Simulation summary

With r²SCAN, we obtain for monoclinic Zr4Pt4PbGeSn2 (space group #8) an ε(0) of 20.

Calculations on rhombohedral NaZnSH (space group #166) with GGA-PBEsol yield a calculated band gap of 2.7 eV.

Calculations on orthorhombic CaMgAl (space group #74) with r²SCAN yield an electric field gradient Vzz at Ca of 0.77 ×10²¹ V/m², a (Vxx − Vyy)/Vzz at the Ca site of 0.79, a modulus of the calcium nuclear quadrupole coupling e²Qq/h of 0.757 MHz, a maximum calcium nuclear quadrupole resonance (NQR) frequency of 0.151 MHz, an electric field gradient Vzz at Mg of 0.21 ×10²¹ V/m² and a (Vxx − Vyy)/Vzz at the Mg site of 0.95.

Calculations on monoclinic CsNiMnCl6 (space group #5) with r²SCAN+U+rVV10 yield a Néel transition temperature of 5.1 K, a T_MFA of 22 K, a Curie-Weiss temperature θCW of 5.7 K, a spin wave (SW) bandwidth WSW of 7.5 meV and a maximum magnon velocity v_max of 0.54 km/s.

Calculations on the Zn_In–C_P complex in cubic InP (space group #216) with HSE (remark: C_P–Zn_In(+3) has rearranged away from the named sites; C_P–Zn_In(+2) can rearrange into a lower defect; the host may rearrange around C_P–Zn_In(+2); at or just beyond a band edge in HSE06) yield a (3+/2+) triple donor level above the valence band of -0.06 eV and a (3+/2+) triple donor level below the conduction band of 1.42 eV.

Calculations on the (110) surface of Na2LiRhH6 (space group Fm-3m) (5.1 Å film) with HSE yield a calculated band gap of 4.3 eV.

With r²SCAN+rVV10, we obtain for tetragonal AgCu2GaTe4 (space group #121) a λ_dip (reflectance) of 630 nm and a reflectance at the local minimum of the reflection spectrum of 4 %.

With r²SCAN, we obtain for tetragonal GdNi4P2 (space group #136) a modulus of the nickel nuclear quadrupole coupling e²Qq/h of 6.81 MHz, a maximum nickel nuclear quadrupole resonance (NQR) frequency of 3.42 MHz, an electric field gradient Vzz at P of 2.85 ×10²¹ V/m² and a (Vxx − Vyy)/Vzz at the P site of 0.82.